Computed values

r2SCAN+rVV10 with HSE06 band edges gives Cd on the Te site in BeCdTe₂ (I4̄2d, #122) (in the growth that favours it most) an energy of defect formation with the Fermi level at the gap centre of 2.67 eV.
r²SCAN predicts that the 119Sn Mössbauer resonance in SnAgCu₂ (Fm3̄m, #225) has a tin isomer shift referenced to SnO₂ or CaSnO₃ of 1.75 mm/s and a quadrupole splitting ΔEQ of Sn of 0.00 mm/s.
r²SCAN predicts that 4H-SiC covered by amorphous B₀.₉Ti₀.₁O₁.₅₅ (remark: a learned potential made the glass) has a density ρ of the insulating film of 1.670 g/cm³ and an electronic dielectric constant of the gate insulator of 2.120.
r2SCAN shifted to the HSE06 gap predicts that ScTiRuO6 (P-31c) has a computed onset energy in excess of the band gap Eg of 0.06 eV, an energy at which direct absorption first reaches 10 per micrometre of 2.68 eV, a direct absorption coefficient at 589 nm of 0.00 per μm and an ideal PCE at 0.5 μm absorber thickness (direct transitions only) of 11.6 %.
MS2 predicts that GaAlSc₂ (Fm3̄m, #225) has a V/N of 18.8 Å³ per atom.
r²SCAN predicts that Hf3Fe5P4 (Pm) has a n(Hf 5d) per atom summed over filled states of 3.4, a Hf 5d-band center vs. EF (occupied states) of -3.45 eV, a n(Fe 3d) per atom summed over filled states of 6.9, a Fe 3d-band center vs. EF (occupied states) of -2.53 eV, a n(P 3p) per atom summed over filled states of 3.8 and a P 3p-band center vs. EF (occupied states) of -5.33 eV.
r²SCAN gives ZnInAlO4 (Cmcm) a conduction-band Fröhlich electron–phonon coupling constant of 1.49, an electron polaron binding energy of 93 meV, an electron polaron mass of 0.37 m_e, a hole Fröhlich parameter αh of 3.90, an E_bind of the hole polaron of 260 meV and a mean longitudinal optical phonon energy of 61 meV.
r²SCAN predicts that Cu₂S (P2₁, #4) has a n(Cu 3d) per atom summed over filled states of 9.7, a Cu 3d-band center vs. EF (occupied states) of -2.42 eV, a n(S 3p) per atom summed over filled states of 4.9 and a S 3p-band center vs. EF (occupied states) of -4.39 eV.
PBEsol against the same structure relaxed again gives Pd₂Mn (Immm, #71) (compare: structure) an E − E_ref (PBEsol, ref: lower-energy structure in the trial report) of 33 meV per atom.
r²SCAN predicts that Zn₂Ag₂Y (I4/mmm, #139) (-1.2% biaxial strain in the (110) plane) has a cell length a of 4.096 Å, a cell parameter along the c axis of 11.28 Å, a mass density of 7.642 g/cm³, a mean nearest-neighbour (NN) spacing of 2.625 Å, a min. Ag–1NN distance of 2.611 Å and a longest Ag–neighbour distance in the first coordination sphere of 2.929 Å.
PBEsol predicts that RhCuCo₄Ti₂ (P4/mmm, #123) (at 7.5 GPa) has a dilatation ΔV/V of -3.069 %.
optB88-vdW gives the (11-20) surface of FeCoNi2 (P-3m1) (3.7 Å film) a density of states within about 0.2 eV of the Fermi energy of 1.490 states/eV per atom, a spin polarization near the Fermi level of -77.64 % and a maximum local spin moment of 3.030 μB.
PBEsol predicts that ZnPtTi₄ (P4/mmm, #123) has a (ρλ)_ab of 9.454 10⁻¹⁶ Ω m², a ρλ along the c-axis of 22.72 10⁻¹⁶ Ω m², a Hill-averaged Poisson ratio of 0.307, a longitudinal wave velocity of the polycrystalline aggregate of 5.352 km/s, a shear sound speed (polycrystalline) of 2.826 km/s and a Debye temperature ΘD from the average sound velocity of 376.4 K.
r²SCAN gives CoMn2Te4 (C2/m) a C46 of 2.4 GPa.
LDA gives Al₃CuFe₂ (P4/mmm, #123) a net magnetization of 0.04 μB/atom.
r2SCAN+U shifted to the HSE06 gap gives Na2Li2MoO4 (P-1) a refractive index n at 47° from [010] (λ = 589 nm) of 1.84, a n(589 nm) at 26° from the a axis of 1.97 and a refractive index at 589 nm at 27° to the c axis of 2.09.
r²SCAN gives Zn₅MgSr₂ (Cmcm, #63) a real part of the dielectric constant at a wavelength of 633 nm of -12 and an imaginary dielectric function ε2(633 nm) of 13.
r²SCAN predicts that a neutral O vacancy in AlScO₃ perovskite (Pnma, #62) (site 8d at 0.19 0.56 0.69, O-rich) has a formation enthalpy of 6.90 eV.
r2SCAN+SOC gives Al₄Cu₂Pt (Cmmm, #65) a V/N of 14.5 Å³ per atom.
r2SCAN+rVV10 predicts that TiRu2P3 (P21/c) (no spin) has a V/N of 14.1 Å³ per atom.
r²SCAN gives the (010) surface of HfTiO4 (P2/c) (ending in 2 O over Hf) an outward shift δz of outer O atoms with respect to mid-slab of -0.01 Å.
r²SCAN predicts that Ca2Ag3GaSn4 (P-4m2) has a mass density of 6.50 g/cm³.
r²SCAN predicts that Pd₅Hf (C2/m, #12) has a n(Hf 5d) per atom summed over filled states of 2.6, a Hf 5d-band center vs. EF (occupied states) of -3.25 eV, a n(Pd 4d) per atom summed over filled states of 9.3 and a Pd 4d-band center vs. EF (occupied states) of -2.90 eV.
r2SCAN+rVV10 predicts that InCsCl₄ (I4₁/a, #88) has a magnitude of CQ(In) of 30.0 MHz, a max. NQR freq. (In) of 5.01 MHz, a principal component of the electric field gradient at the chlorine site of 16.6 ×10²¹ V/m², a Cl quadrupolar asymmetry parameter ηQ of 0.04, a magnitude of CQ(Cl) of 32.8 MHz and a max. NQR freq. (Cl) of 16.4 MHz.
HSE06 predicts that Si on P's site in CdSiP2 (I-42d) has a free-to-bound emission linewidth at room temperature (electron capture in charge state 0) of 0.28 eV.
r²SCAN gives Mg5PdIn6 (Immm) a Fermi-level DOS projected onto Pd 4d orbitals (per eV per Pd atom) of 0.28, a Fermi-level DOS projected onto In 5s orbitals (per eV per In atom) of 0.11 and a Fermi-level DOS projected onto In 5p orbitals (per eV per In atom) of 0.41.
HSE06 gives Sn₂KRbO₃ (R3̄m, #166) a highest zone-centre vibrational wavenumber from HSE06, excluding the LO shift of 714 cm⁻¹.
SG4 predicts that HgCaBaP₂ (Cmc2₁, #36) has a hole conductivity effective mass (directional harmonic mean) of 0.242 m_e.
r2SCAN+rVV10 predicts that SnCrS₂ (Cm, #8) has an E_f of -0.73 eV atom⁻¹.
r²SCAN predicts that HfFe₂Ge (Fm3̄m, #225) has a modulus of rigidity of 123 GPa, an E of 291 GPa, a Poisson's ratio of 0.19, a mass density of 11.5 g/cm³, an inverse volume compressibility of 154 GPa and a universal anisotropy index A^U of 0.00.
r2SCAN+rVV10 predicts that the (0001) surface of ScSb3Te6 (R-3m) (ending in Te over 3 Te) has a surface energy of 0.15 J/m².
r2SCAN+U gives NiFeO₅P (Pnma, #62) (at 600 K) a percentage ratio of third-order to harmonic forces under classical thermal sampling of 20, a four-phonon percentage of the total scattering rate of heat-carrying phonons of 17 and a coherences' conductivity κC as a percentage of total lattice thermal conductivity of 28.